Computed values

| Formula | Space group | Case | Theory | Remark | Result | observed |
|---|---|---|---|---|---|---|
| CaCu5-type LaCo5 | P6/mmm | - | r2SCAN meta-GGA | - | crystal density 8.18 g/cc | density 7.983 g/cm³ (CaCu5 type, X-ray density) |
| Sc2ReAl | Fm-3m | - | r2SCAN meta-GGA | - | crystal density 7.01 g/cc; decomposition energy (negative if stable) 122 meV atom⁻¹; E_coh 5.09 eV/atom; N(EF) 0.50 per eV per atom | - |
| Ag2CuSbO4 | P1 | - | r2SCAN meta-GGA | - | crystal density 6.65 g/cc; decomposition energy (negative if stable) 240 meV atom⁻¹; E_coh 3.59 eV/atom | - |
| LaCo2F7 | P212121 | - | r2SCAN+U | - | crystal density 4.82 g/cc; decomposition energy (negative if stable) 77 meV atom⁻¹ | - |
| CrFe4 | Fmmm | - | r2SCAN meta-GGA | - | crystal density 7.92 g/cc | - |
| MgZr2N3 | P-3m1 | - | r2SCAN meta-GGA | - | crystal density 5.92 g/cc; decomposition energy (negative if stable) 39 meV atom⁻¹; E_coh 6.28 eV/atom; N(EF) 0.18 per eV per atom | - |
| FeRuRhGe | F-43m | - | r2SCAN meta-GGA | - | crystal density 10.31 g/cc; decomposition energy (negative if stable) 2 meV atom⁻¹; E_coh 5.39 eV/atom; N(EF) 0.49 per eV per atom | - |
| In7Ga25O48 | Cm | no spin | B3LYP | - | crystal density 5.71 g/cc | - |
| Si0.56Ge0.24Na0.15B0.05O1.75 glass | - | - | r2SCAN+rVV10 | a learned potential made the glass | mass per unit volume 2.677 g/cc; modulus of elasticity 55.748 GPa; average cation CN 4.220; bond length (mean) 1.811 Å; formation energy -2.551 eV/atom | - |
| glassy Ti49Zr51 | - | - | r2SCAN meta-GGA | a learned potential made the glass | mass per unit volume 5.702 g/cc; mean coordination number 12.095; bond length (mean) 3.053 Å; formation energy 0.138 eV/atom | - |
| Al0.66Si0.34OxNy glass (N/(N+O) = 0.42) | - | - | r2SCAN+rVV10 | a learned potential made the glass | mass per unit volume 3.035 g/cc; modulus of elasticity 176.235 GPa; average cation CN 4.254; bond length (mean) 1.799 Å; formation energy -2.263 eV/atom | - |
| Ce2HfO5 | C2/c | - | r2SCAN meta-GGA | - | crystal density 7.57 g/cc; decomposition energy (negative if stable) 51 meV atom⁻¹; E_coh 7.28 eV/atom | - |
| K2NiF4-type Rb2ZnF4 | I4/mmm | - | r2SCAN meta-GGA | - | crystal density 4.443 g/cc; average nearest-neighbor distance 2.260 Å; cell parameter a 4.132 Å; c 13.67 Å; avg. NN distance at the Zn site (6 neighbors) 2.047 Å | a = 4.104, c = 13.28 Å (K2NiF4 type) |
| Lu7Y8MnO16(O2)8 | P1 | - | r2SCAN meta-GGA | - | crystal density 6.97 g/cc; decomposition energy (negative if stable) 75 meV atom⁻¹; E_coh 6.37 eV/atom | - |
| Y2Co2Al | Immm | - | r2SCAN meta-GGA | - | crystal density 5.60 g/cc; decomposition energy (negative if stable) 9 meV atom⁻¹; E_coh 4.53 eV/atom; N(EF) 0.42 per eV per atom | - |
| Pb2PtO6 | P4_2/mnm | - | r2SCAN meta-GGA | - | crystal density 10.02 g/cc; decomposition energy (negative if stable) 38 meV atom⁻¹; E_coh 4.00 eV/atom | - |